Calculations on Cr3AlZn2Se8 (R-3m, #166) with r2SCAN meta-GGA yield a magnetic moment of 0.00 μB/formula unit.

Calculations on Li3Al2P3O12 (P1, #1) with r2SCAN meta-GGA yield a magnetic moment of 0.00 μB/formula unit.

Calculations on VMnTe4 (P-6m2, #187) with rev-vdW-DF2 (remark: another spin order may be lower) yield a net magnetic moment of 3.11 μB per formula unit.

With DFT-LDA, we obtain for Co3Ge (Pm-3m, #221) a total magnetic moment per formula unit of 1.15 μB.

Calculations on Co3Mn2Ta (Cmmm, #65) with r2SCAN meta-GGA yield a magnetic moment per formula unit of 10.04 μB.

Calculations on Ru2TaB2 (P3_1, #144) with r2SCAN meta-GGA yield a total spin moment of 0.00 μB/formula unit.

With r2SCAN+rVV10, we obtain for PbNa2O2 (P-1, #2) a magnetic moment of 0.00 μB/formula unit.

Calculations on SnVRh2 (I4/mmm, #139) with LAK (remark: in its own antiferromagnetic order) yield a total magnetic moment of 0.00 μB per formula unit.

Calculations on In23CuSb8S48 (Pm, #6) with HSEsol yield a total magnetic moment of 0.00 μB per formula unit.

With r2SCAN+rVV10, we obtain for TaSe2Cl2 (P-1, #2) a total spin moment of 0.00 μB per formula unit.

Calculations on Al3Zn3Mn2 (Pmmm, #47) with AM05 (remark: another spin order may be lower) yield a magnetic moment per formula unit of 4.96 μB.

Calculations on PtCo2 (P-3m1, #164) with optB86b-vdW yield a net magnetic moment of 3.71 μB per formula unit.

With r2SCAN meta-GGA, we obtain for cubic perovskite NpBaO3 (remark: the magnetic order is undecided) a total magnetic moment of 0.00 μB per formula unit.

With HSE06 hybrid DFT, we obtain for InP10N17 (Cm) a total magnetic moment of 0.00 μB/formula unit.

With r2SCAN meta-GGA, we obtain for Ti3NiS6 (R-3, #148) a net magnetisation per formula unit of 0.28 Bohr magnetons.

With r2SCAN+rVV10, we obtain for Sc4Te3Se (Cmmm, #65) a total magnetic moment of 0.00 μB/formula unit.

Calculations on CoPd3 (P4/nmm) with DFT-LDA (remark: another spin order may be lower) yield a magnetic moment per formula unit of 2.24 μB.

Calculations on PdFe3B2 (Fmm2, #42) with HISS yield a total magnetic moment of 8.38 μB/formula unit.

Calculations on CaYGaGeO6 (Pm) with r2SCAN meta-GGA yield a total magnetic moment per formula unit of 0.00 μB.

Calculations on Sr2Co(SeO3)3 (P-1) with r2SCAN+U yield a net magnetic moment of 0.00 μB per formula unit.

With r2SCAN+rVV10, we obtain for pyrite-type PtSb2 (Pa-3, #205) a magnetic moment per formula unit of 0.00 μB.

With r2SCAN meta-GGA, we obtain for SrBa4O5 (I4/m, #87) a magnetic moment per formula unit of 0.00 μB.

Calculations on Al9Zn5 (R-3m, #166) with r2SCAN meta-GGA yield a magnetic moment per formula unit of 0.00 μB.

With r2SCAN meta-GGA, we obtain for BiGd3O3 (C2/m, #12) a magnetic moment of 0.00 μB per formula unit.

With r2SCAN meta-GGA, we obtain for ZrSc2La (R3m, #160) a net magnetic moment of 0.01 μB per formula unit.

Calculations on monoclinic WNiO4 with optB88-vdW (remark: not the ground state) yield a net magnetic moment of 2.00 μB/formula unit.

With DFT (PBE), we obtain for NiZrSc (P4/mbm, #127) a magnetic moment per formula unit of 0.00 μB.

With HSE06 hybrid DFT, we obtain for Pd5Ni (Cmmm, #65) a total spin moment of 3.09 μB per formula unit.

With r2SCAN meta-GGA, we obtain for Ni14CoFe (Amm2, #38) (remark: another spin order may be lower) a magnetic moment of 15.20 μB/formula unit.

With HSE06 hybrid DFT, we obtain for Si39C41 (P-4m2, #115) a net magnetisation per formula unit of 0.00 Bohr magnetons.

Calculations on Al4GeO8 (C2/m) with r2SCAN meta-GGA yield a net magnetic moment of 0.00 μB per formula unit.

Calculations on Au5Mn (Cmmm, #65) with r2SCAN meta-GGA yield a net moment of 0.00 μB/formula unit.